crystal, symmetry, method, result
monoclinic BaBO2(OH), P2_1/c, hybrid DFT (HSE06), theoretical E_g^dir 5.87 eV; theoretical electronic band gap E_g with SOC included 5.77 eV
CaMg(TeO3)2, C2/c, hybrid DFT (HSE06), theoretical E_g^dir 4.55 eV; theoretical electronic band gap E_g with SOC included 4.40 eV; theoretical smallest same-k valence-to-conduction gap with SOC 4.54 eV